Calculated properties

With DFT (r2SCAN), we obtain for C14 Cu₂Cd a temperature coefficient of resistivity at 300 K of 0.35 % per K, a resistivity ρ at T = 77 K of 1.3 uOhm cm, a 8 nm wire resistivity at 300 K along the best of three axes of 15 uOhm cm, a current-weighted MFP at 300 K of 15 nm, a transport relaxation time τtr (Drude model, 300 K) of 14 fs and a κe (Wiedemann–Franz, 300 K) of 110 W/mK.
Calculations on YMgAl [P-62m, no. 189] with DFT (r2SCAN) yield a temperature coefficient of resistivity at 300 K of 0.37 % per K, a resistivity ρ at T = 77 K of 5.2 uOhm cm, a current-weighted MFP at 300 K of 21 nm, a transport relaxation time τtr (Drude model, 300 K) of 42 fs, a κe (Wiedemann–Franz, 300 K) of 21 W/mK and a ħω_p of 1.8 eV.
Calculations on NiAs-type RhTe with PBEsol + spin-orbit coupling yield a temperature coefficient of resistivity at 300 K of 0.35 % per K, a resistivity ρ at T = 77 K of 4.7 uOhm cm, a 8 nm wire resistivity at 300 K along the best of three axes of 35 uOhm cm, a current-weighted MFP at 300 K of 4.7 nm, a transport relaxation time τtr (Drude model, 300 K) of 6.6 fs and a κe (Wiedemann–Franz, 300 K) of 30 W/mK.
With DFT (r2SCAN), we obtain for Sc₃ZrN₄ [Cmmm, no. 65] a temperature coefficient of resistivity at 300 K of 0.52 % per K, a resistivity ρ at T = 77 K of 0.39 uOhm cm, a 8 nm wire resistivity at 300 K along the best of three axes of 26 uOhm cm, a current-weighted MFP at 300 K of 16 nm, a transport relaxation time τtr (Drude model, 300 K) of 17 fs and a κe (Wiedemann–Franz, 300 K) of 66 W/mK.